DFT results

Formula & Symmetry & System & Functional & Isotropic surface stress f (tensile positive) [N/m] \\
\hline
A15 V$_3$Au(110) surface & Pm-3n & a half layer of Au termination above V & r²SCAN & 1.7 \\
Zr$_5$Pb$_3$S(11-22) surface & P6$_3$/mcm & Pb termination above 2 Zr & r²SCAN & 1.6 \\
La$_3$FeO$_7$(101) surface & Cmcm & a half layer of O termination above O and O & r²SCAN & 0.4 \\
α-Ti$_2$Se(100) surface & - & Se termination above TiSe & r²SCAN & 0.3 \\
Mn$_3$Fe$_2$Si$_3$(10-11) surface & P6$_3$/mcm & Mn termination above FeSi & r²SCAN & 1.7 \\
YPd$_2$Sb(100) surface & Fm-3m & a half layer of Pd termination above YSb & r²SCAN & 0.7 \\
Cs$_3$Nb$_2$Br$_9$(10-10) surface & P6$_3$/mmc & Br termination above a half layer of Cs and 4 Br & r2SCAN+rVV10 & 0.0 \\
EuPd$_2$Si$_2$(001) surface & I4/mmm & a half layer of Eu termination above Si & r²SCAN & 0.5 \\